formula; space group; theory; computed onset above band gap [eV]; onset of direct absorption at 10 per μm [eV]; direct absorption at 589 nm [per μm]; efficiency of an ideal solar cell 0.5 μm thick by direct absorption [%]
MgNiMoO9P2; Pnma, orthorhombic; r2SCAN+U shifted to the HSE06 gap; 0.12; 3.91; 0.28; 11.0
GaCrTaO6; P42nm; r2SCAN+U shifted to the HSE06 gap; 0.00; 2.33; 3.9; 26.3
WPuO6; R-3, rhombohedral; r2SCAN shifted to the HSE06 gap; 0.19; 2.78; 0.00; 15.8
LuAcS3; Cmcm; r2SCAN shifted to the HSE06 gap; 1.08; 4.01; 0.00; 4.5
WVMg2O6; P1, triclinic; r2SCAN+U shifted to the HSE06 gap; 0.14; 2.10; 10; 27.8
PbSn2Se2S; Fmm2; r2SCAN+rVV10 shifted to the HSE06 gap; 0.01; 0.89; 58; 4.0
U3RhCs2O12; R-3m, rhombohedral; r2SCAN shifted to the HSE06 gap; 0.01; 1.61; 0.63; 27.8
IrZnCaO5; C2/c, monoclinic; r2SCAN shifted to the HSE06 gap; 0.15; 1.80; 24; 27.2